{"compound": "lithium titanium carbide (LiTi2C)", "space_group": "R3m", "method": "PBEsol", "remark": "without LO-TO splitting", "highest zone-center phonon [cm⁻¹]": 664}
{"compound": "Pb2SnTi3O9", "space_group": "P4/mmm", "method": "MACE-MPA-0 (machine-learned potential)", "lowest optical phonon at the zone centre (negative if imaginary) [cm⁻¹]": -181.4}
{"compound": "Cu-Zn-Al compound Cu8Zn2Al", "space_group": "C2/m", "method": "r2SCAN", "mean Bader charge (Cu) [e]": -0.25, "mean Bader charge (Zn) [e]": 0.20, "mean Bader charge (Al) [e]": 1.64}
{"compound": "Mg-Zn compound Mg4Zn3", "space_group": "R-3", "system": "silver incorporated on the magnesium sublattice (next to 8 Mg and 6 Zn), substituted fraction x = 1/16", "method": "HSE06", "substitution energy [eV]": -0.61}
{"compound": "Sc-Ti-Ga compound Sc4TiGa5", "space_group": "P4/mmm", "method": "r2SCAN", "remark": "elastically unstable", "elastic constant (C11) [GPa]": 92.5, "elastic constant (C12) [GPa]": 97.7, "elastic constant (C13) [GPa]": 74.0, "elastic constant (C33) [GPa]": 112, "elastic constant (C44) [GPa]": 71.5, "elastic constant (C66) [GPa]": 76.3}
{"compound": "CrAgP2Se6", "space_group": "C2", "method": "r2SCAN+rVV10", "electron mass (along b) [m_e]": 1.6, "electron mass (at 9° from the normal to the ab plane) [m_e]": 2.0, "electron mass (at 9° from a) [m_e]": 5.7}
{"compound": "ScCd7", "space_group": "Cmcm", "method": "r2SCAN", "wavelength (dip in reflectance) [nm]": 520, "reflectance (dip in reflectance) [%]": 63}
{"compound": "SnS2 (stannic sulfide)", "system": "2D form, both in-plane lattice constants changed by +2.4%", "method": "LDA", "electron affinity [eV]": 5.53}
{"compound": "TlIrBr6", "space_group": "C2/m", "method": "r2SCAN+rVV10", "energy above hull [meV/atom]": 53, "cohesive energy [eV/atom]": 2.78, "density [g/cm³]": 5.48, "formation energy with spin-orbit coupling [eV/atom]": -0.420}
{"compound": "Fe-Pd-Cu compound FePd5Cu4", "space_group": "P4/mmm", "method": "r2SCAN", "log moment slope with log volume": 0.15, "hydrostatic bulk modulus [GPa]": 174}
{"compound": "lithium strontium germanide (LiSr2Ge3)", "space_group": "Pnnm", "method": "r2SCAN", "nearest neighbours (Ge–Ge) [Å]": 2.47, "nearest neighbours (Li–Ge) [Å]": 2.79, "nearest neighbours (Sr–Ge) [Å]": 3.10}
{"compound": "Sn2Te2Se", "space_group": "R-3m", "method": "r2SCAN+rVV10", "band centre from the Fermi level (filled shells, Te 5p) [eV]": -2.68, "electrons per atom (filled shells, Se 4p)": 4.4, "band centre from the Fermi level (filled shells, Se 4p) [eV]": -3.48}
{"compound": "chalcopyrite BeGeN2", "system": "(100) biaxial strain, ε = +1.6%", "method": "PET-MAD-S 1.6 (machine-learned potential)", "volume [Å³ per atom]": 9.3}
{"compound": "Ti5Pd4Pt", "space_group": "P4/mmm", "method": "r2SCAN", "states at Fermi level with spin-orbit coupling [per eV per atom]": 0.76}
{"compound": "Ba2CaIn2P4", "space_group": "C2/m", "method": "r2SCAN+rVV10 shifted to the HSE06 gap", "computed onset above band gap [eV]": 0.29, "onset of direct absorption at 10 per μm [eV]": 2.32, "direct absorption at 589 nm [per μm]": 7.1, "efficiency of an ideal solar cell 0.5 μm thick by direct absorption [%]": 24.4}
{"compound": "Mn-Ga compound Mn5Ga", "space_group": "Cmmm", "method": "r2SCAN", "largest atomic moment [μB]": 3.84, "magnetisation [T]": 0.00, "size of the spin polarisation at Fermi level [%]": 0.00, "lead of parallel spins over the best other order [meV per magnetic atom]": -144}